Calculated properties

Formula & Theory & Remark & Result \\
\hline
a-B16H22Si62 (ρ = 1.981 g/cm³) & r2SCAN+rVV10 & a learned potential made the glass & harmonic specific heat at 100 K 0.326 J/g·K; harmonic specific heat at 150 K 0.516 J/g·K; harmonic specific heat at 200 K 0.667 J/g·K; harmonic specific heat at 250 K 0.781 J/g·K; harmonic specific heat at 300 K 0.867 J/g·K; harmonic specific heat at 400 K 0.980 J/g·K \\
a-Ga2O3–SnO2–ZnO (25 mol% Ga2O3, 45 mol% SnO2, 30 mol% ZnO) & r2SCAN+rVV10 & a learned potential made the glass & harmonic specific heat at 100 K 0.185 J/g·K; harmonic specific heat at 150 K 0.275 J/g·K; harmonic specific heat at 200 K 0.344 J/g·K; harmonic specific heat at 250 K 0.396 J/g·K; harmonic specific heat at 300 K 0.435 J/g·K; harmonic specific heat at 400 K 0.484 J/g·K \\
a-ZnO–Ga2O3–In2O3 (80.2 mol% ZnO, 15.6 mol% Ga2O3, 4.2 mol% In2O3) & r2SCAN+rVV10 & a learned potential made the glass & harmonic specific heat at 100 K 0.226 J/g·K; harmonic specific heat at 150 K 0.320 J/g·K; harmonic specific heat at 200 K 0.391 J/g·K; harmonic specific heat at 250 K 0.443 J/g·K; harmonic specific heat at 300 K 0.480 J/g·K; harmonic specific heat at 400 K 0.527 J/g·K \\
a-Si42S58 (at.%) & r2SCAN+rVV10 & a learned potential made the glass & harmonic specific heat at 500 K 0.757 J/g·K; harmonic specific heat at 600 K 0.775 J/g·K \\
a-Al2O3–HfO2–Y2O3–ZrO2 (19.5 mol% Al2O3, 37.6 mol% HfO2, 14.8 mol% Y2O3, 28.2 mol% ZrO2) & r2SCAN+rVV10 & a learned potential made the glass & harmonic specific heat at 100 K 0.155 J/g·K; harmonic specific heat at 150 K 0.243 J/g·K; harmonic specific heat at 200 K 0.313 J/g·K; harmonic specific heat at 250 K 0.366 J/g·K; harmonic specific heat at 300 K 0.406 J/g·K; harmonic specific heat at 400 K 0.457 J/g·K \\
amorphous As26Te50Se24 & r2SCAN+rVV10 & a learned potential made the glass & harmonic specific heat at 500 K 0.241 J/g·K; harmonic specific heat at 600 K 0.242 J/g·K \\
a-In2O3–Al2O3–SiO2 (54.6 mol% In2O3, 30.6 mol% Al2O3, 14.8 mol% SiO2) & r2SCAN+rVV10 & a learned potential made the glass & harmonic specific heat at 100 K 0.179 J/g·K; harmonic specific heat at 150 K 0.270 J/g·K; harmonic specific heat at 200 K 0.344 J/g·K; harmonic specific heat at 250 K 0.401 J/g·K; harmonic specific heat at 300 K 0.444 J/g·K; harmonic specific heat at 400 K 0.501 J/g·K \\
a-Ga2O3–In2O3–SnO2 (38.7 mol% Ga2O3, 29.4 mol% In2O3, 31.9 mol% SnO2) & r2SCAN+rVV10 & a learned potential made the glass & harmonic specific heat at 100 K 0.176 J/g·K; harmonic specific heat at 150 K 0.259 J/g·K; harmonic specific heat at 200 K 0.324 J/g·K; harmonic specific heat at 250 K 0.373 J/g·K; harmonic specific heat at 300 K 0.409 J/g·K; harmonic specific heat at 400 K 0.455 J/g·K \\
amorphous As39Sb16Ge8Te37 & r2SCAN+rVV10 & a learned potential made the glass & harmonic specific heat at 500 K 0.242 J/g·K; harmonic specific heat at 600 K 0.243 J/g·K \\
a-Nb2O5–SiO2–TiO2 (63.9 mol% Nb2O5, 24.6 mol% SiO2, 11.5 mol% TiO2) & r2SCAN+rVV10 & a learned potential made the glass; the cells have voids & harmonic specific heat at 500 K 0.619 J/g·K; harmonic specific heat at 600 K 0.645 J/g·K \\
a-Zr0.9La0.1ON0.64 & r2SCAN+rVV10 & a learned potential made the glass & harmonic specific heat at 100 K 0.168 J/g·K; harmonic specific heat at 150 K 0.259 J/g·K; harmonic specific heat at 200 K 0.329 J/g·K; harmonic specific heat at 250 K 0.380 J/g·K; harmonic specific heat at 300 K 0.416 J/g·K; harmonic specific heat at 400 K 0.462 J/g·K \\
Co86Zr14 amorphous alloy (at.%) & DFT-r2SCAN & a learned potential made the glass; some cells are partly ordered & harmonic specific heat at 500 K 0.383 J/g·K; harmonic specific heat at 600 K 0.386 J/g·K \\
amorphous Si19Te81 & r2SCAN+rVV10 & a learned potential made the glass & harmonic specific heat at 100 K 0.170 J/g·K; harmonic specific heat at 150 K 0.193 J/g·K; harmonic specific heat at 200 K 0.206 J/g·K; harmonic specific heat at 250 K 0.213 J/g·K; harmonic specific heat at 300 K 0.218 J/g·K; harmonic specific heat at 400 K 0.222 J/g·K \\
amorphous Al40Si40Ca20 oxide & r2SCAN+rVV10 & a learned potential made the glass & harmonic specific heat at 500 K 0.956 J/g·K; harmonic specific heat at 600 K 1.01 J/g·K \\
a-Sb19S81 (at.%) & r2SCAN+rVV10 & a learned potential made the glass & harmonic specific heat at 100 K 0.289 J/g·K; harmonic specific heat at 150 K 0.364 J/g·K; harmonic specific heat at 200 K 0.409 J/g·K; harmonic specific heat at 250 K 0.438 J/g·K; harmonic specific heat at 300 K 0.456 J/g·K; harmonic specific heat at 400 K 0.477 J/g·K \\
a-SnO2–Ga2O3 (86.4 mol% SnO2, 13.6 mol% Ga2O3) & r2SCAN+rVV10 & a learned potential made the glass & harmonic specific heat at 100 K 0.159 J/g·K; harmonic specific heat at 150 K 0.242 J/g·K; harmonic specific heat at 200 K 0.306 J/g·K; harmonic specific heat at 250 K 0.355 J/g·K; harmonic specific heat at 300 K 0.392 J/g·K; harmonic specific heat at 400 K 0.438 J/g·K \\
a-ZnO-In2O3-SnO2 (molar ratio 83.9:7.5:8.6) & r2SCAN+rVV10 & a learned potential made the glass & harmonic specific heat at 500 K 0.518 J/g·K; harmonic specific heat at 600 K 0.531 J/g·K \\
a-In2O3–SnO2–ZnO (35.1 mol% In2O3, 37.8 mol% SnO2, 27 mol% ZnO) & r2SCAN+rVV10 & a learned potential made the glass & harmonic specific heat at 500 K 0.440 J/g·K; harmonic specific heat at 600 K 0.453 J/g·K \\
a-HfO2–Sc2O3 (71.8 mol% HfO2, 28.2 mol% Sc2O3) & r2SCAN+rVV10 & a learned potential made the glass & harmonic specific heat at 500 K 0.419 J/g·K; harmonic specific heat at 600 K 0.433 J/g·K \\
a-Al2O3–SiO2 (34.2 mol% Al2O3, 65.8 mol% SiO2) & r2SCAN+rVV10 & a learned potential made the glass & harmonic specific heat at 500 K 0.992 J/g·K; harmonic specific heat at 600 K 1.05 J/g·K \\
a-Si89B11 (ρ = 2.267 g/cm³) & r2SCAN+rVV10 & a learned potential made the glass & harmonic specific heat at 100 K 0.306 J/g·K; harmonic specific heat at 150 K 0.480 J/g·K; harmonic specific heat at 200 K 0.609 J/g·K; harmonic specific heat at 250 K 0.697 J/g·K; harmonic specific heat at 300 K 0.758 J/g·K; harmonic specific heat at 400 K 0.831 J/g·K \\
a-Ag3.9Sb33.6Te62.5 (at.%) & r2SCAN+rVV10 & a learned potential made the glass & harmonic specific heat at 100 K 0.170 J/g·K; harmonic specific heat at 150 K 0.185 J/g·K; harmonic specific heat at 200 K 0.191 J/g·K; harmonic specific heat at 250 K 0.194 J/g·K; harmonic specific heat at 300 K 0.196 J/g·K; harmonic specific heat at 400 K 0.197 J/g·K \\
a-H26N43Si31 (ρ = 2.112 g/cm³) & r2SCAN+rVV10 & a learned potential made the glass & harmonic specific heat at 500 K 1.16 J/g·K; harmonic specific heat at 600 K 1.25 J/g·K \\
a-Hf0.59Zr0.41O1.02N0.65 & r2SCAN+rVV10 & a learned potential made the glass & harmonic specific heat at 100 K 0.125 J/g·K; harmonic specific heat at 150 K 0.187 J/g·K; harmonic specific heat at 200 K 0.236 J/g·K; harmonic specific heat at 250 K 0.273 J/g·K; harmonic specific heat at 300 K 0.300 J/g·K; harmonic specific heat at 400 K 0.334 J/g·K \\
a-Si0.82Al0.1Ba0.08O0.43N0.96 & r2SCAN+rVV10 & a learned potential made the glass & harmonic specific heat at 100 K 0.178 J/g·K; harmonic specific heat at 150 K 0.307 J/g·K; harmonic specific heat at 200 K 0.424 J/g·K; harmonic specific heat at 250 K 0.525 J/g·K; harmonic specific heat at 300 K 0.611 J/g·K; harmonic specific heat at 400 K 0.738 J/g·K \\
a-SnO2–GeO2 (70 mol% SnO2, 30 mol% GeO2) & r2SCAN+rVV10 & a learned potential made the glass & harmonic specific heat at 100 K 0.167 J/g·K; harmonic specific heat at 150 K 0.249 J/g·K; harmonic specific heat at 200 K 0.315 J/g·K; harmonic specific heat at 250 K 0.365 J/g·K; harmonic specific heat at 300 K 0.402 J/g·K; harmonic specific heat at 400 K 0.452 J/g·K \\
a-La2O3–HfO2–ZrO2 (31.6 mol% La2O3, 57.9 mol% HfO2, 10.5 mol% ZrO2) & r2SCAN+rVV10 & a learned potential made the glass & harmonic specific heat at 100 K 0.143 J/g·K; harmonic specific heat at 150 K 0.206 J/g·K; harmonic specific heat at 200 K 0.252 J/g·K; harmonic specific heat at 250 K 0.284 J/g·K; harmonic specific heat at 300 K 0.307 J/g·K; harmonic specific heat at 400 K 0.334 J/g·K \\